Calculated properties

According to r2SCAN+U, cubic Ag2BiNi3O8 [P4_332] has a total magnetic moment of 3.00 μB per formula unit.

According to mBEEF, tetragonal Mn2FePtCo2 [P4mm] (remark: another spin order may be lower) has a total magnetic moment per formula unit of 13.84 μB.

According to PW91, orthorhombic MnFePd2 [Pmmm] (remark: not the ground state) has a total magnetic moment per formula unit of 7.75 μB.

At the r2SCANh level, tetragonal Ba24Ge7WO40 [I-4m2] (remark: the magnetic order is undecided) shows a net magnetic moment of 2.00 μB per formula unit.

According to r2SCAN, Nb3Mo [Fm-3m] has a magnetic moment of 0.00 μB/formula unit.

At the r2SCAN+rVV10 level, trigonal LiBaTeI [P-3m1] shows a magnetic moment of 0.00 μB/formula unit.

At the r2SCAN level, tetragonal MgZnSe2 [P-4m2] shows a net magnetic moment of 0.00 μB/formula unit.

At the PBEsol level, Fe4GaAlB4 [Cmmm] (remark: another spin order may be lower) shows a magnetic moment of 4.88 μB/formula unit.

At the r2SCAN level, Ti10O13N3 [Cm] shows a total spin moment of 0.00 μB per formula unit.

At the r2SCAN level, hexagonal Li5AuAs2 [P6_3/mmc] shows a net magnetic moment of 0.00 μB/formula unit.

At the AM05 level, monoclinic Mn3CuF8 [P2/m] (remark: another spin order may be lower) shows a total magnetic moment of 4.00 μB per formula unit.

According to PBEsol+SOC, tetragonal CoPtCu [P4/nmm] has a magnetic moment of 1.95 μB per formula unit.

According to r2SCAN, YCo2B2 [I4/mmm] has a magnetic moment of 0.00 μB/formula unit.

At the r2SCAN level, cubic Y12Pd6Al [Im-3] shows a net magnetisation of 0.00 μB per formula unit.

At the optB88-vdW level, tetragonal LuNi2B2C [I4/mmm] shows a total spin moment per formula unit of 0.00 μB.

At the LDA level, rhombohedral VCl3 [R-3c] shows a total spin moment of 2.0 μB/formula unit.

According to r2SCAN, LaCuO3 [R-3c] has a magnetic moment of 0.00 μB per formula unit.

At the r2SCAN+rVV10 level, NiBi2 [P21/m] shows a total spin moment of 0.00 μB/formula unit.

According to PBE+U, szomolnokite (FeSO4·H2O) [C2/c] (remark: in its own antiferromagnetic order) has a net magnetic moment of 0.00 μB per formula unit.

According to r2SCAN, orthorhombic Y3RuPt2In2Sn [Amm2] has a magnetic moment per formula unit of 0.00 μB.

According to r2SCAN, orthorhombic BaCa2Ru2O7 [Cmc2_1] (remark: the magnetic order is undecided) has a magnetic moment of 4.00 μB/formula unit.

According to r2SCAN+rVV10, Rb7SrCe3GdS12 [P2] (remark: the magnetic order is undecided) has a total magnetization per formula unit of 7.00 μ_B.

At the r2SCAN level, MnFe5B3 [Cmcm] shows a net magnetisation of 14.16 μB per formula unit.

At the PBEsol level, orthorhombic Mg4La2NdAg4 [Immm] (remark: another spin order may be lower) shows a magnetic moment per formula unit of 3.83 μB.